Simulation summary

1. orthorhombic lithium metaborate (LiBO2) (Pna21, no. 33): r2SCAN density 2.88 g/cm³, energy above competing phases -27 meV/atom, cohesive energy 5.93 eV/atom; vs measured: LiBO2 (P21/c): density = 2.18 g/cm³
2. tetragonal ZnCo4O5 (P-4m2, no. 115): r²SCAN+U density 5.34 g/cm³, energy above competing phases 6 meV/atom
3. Na4Pd7As6 (Im-3m): r2SCAN density 7.25 g/cm³, cohesive energy 3.45 eV/atom, states at Fermi level 0.36 per eV per atom
4. trigonal ordered Si0.5Sn0.5 (P3m1, no. 156): PBE volume 27.8 Å³ per atom
5. hexagonal V2BS (P63/mmc, no. 194): PBE shear modulus 132 GPa, Young's modulus 321 GPa
6. tetragonal RbEu2Ta3O10 (P4/mmm, no. 123): r2SCAN (remark: the magnetic order is undecided) largest atomic moment 6.69 μB, magnetisation 0.00 T, size of the spin polarisation at Fermi level 0.0 %, lead of parallel spins over the best other order -2 meV per magnetic atom
7. rhombohedral SrNi2F6 (R32, no. 155): r2SCAN calculated least direct gap 3.33 eV
8. monoclinic ScMgAlH8 (P2, no. 3): r2SCAN density 1.70 g/cm³, energy above competing phases 120 meV/atom, cohesive energy 2.74 eV/atom